Calculated properties

Within OFR2, Ge-site Mn (Mn_Ge) in WGe2 (space group No. 139) (1 out of 18) is found to have an electronic density of states near the Fermi level (within about 0.4 eV) of 0.293 states/eV per atom, a spin polarization ratio near the Fermi energy of 17.14 %, a net spin magnetic moment per cell of 3.559 Bohr magnetons and a largest single-site spin moment (m_max) of 3.447 Bohr magnetons.

Within rVV10, a neutral Hf vacancy (site 3 of 3) in Hf3Sn2Se5Te5 (space group P1) (30-atom cell) (remark: doubtful: the cell, or its vacuum, may be too small for this result) is found to have an electronic density of states near the Fermi level (within about 0.4 eV) of 0.410 states/eV per atom.

PtPdCo4 (space group No. 216) was studied in r2SCAN+rVV10, where its electronic density of states near the Fermi level (within about 0.4 eV) equals 0.933 states/eV per atom, its spin polarization ratio near the Fermi energy equals -71.56 % and its largest single-site spin moment (m_max) equals 2.083 Bohr magnetons.

Within HSE06, LaSc4P4As (space group No. 44) is found to have an electronic density of states near the Fermi level (within about 0.4 eV) of 0.082 states/eV per atom and an E_mix (ref. La5P4As and Sc5P4As, both Immm) of 81.89 meV/atom.

A neutral Hg-site vacancy (V_Hg) in HgSb2 (space group No. 164) (27 atoms/cell) was studied in HSE06 (remark: doubtful), where its electronic density of states near the Fermi level (within about 0.4 eV) equals 0.264 states/eV per atom.

Within r2SCAN+SOC, FeAlGe (space group No. 62) is found to have an electronic density of states near the Fermi level (within about 0.4 eV) of 0.188 states/eV per atom, a largest single-site spin moment (m_max) of 1.296 Bohr magnetons, a largest single-atom μ_orb (magnitude) of 0.021 Bohr magnetons and an energy difference ΔE with respect to the P4/nmm phase of 49.18 meV/atom.

Ir4In3Pb3 (space group No. 13) (superlattice with 2/2 periodicity) was studied in HSE06, where its electronic density of states near the Fermi level (within about 0.4 eV) equals 0.320 states/eV per atom.

CrAl3 (space group No. 139) was studied in WC, where its electronic density of states near the Fermi level (within about 0.4 eV) equals 0.465 states/eV per atom and its largest single-site spin moment (m_max) equals 2.012 Bohr magnetons.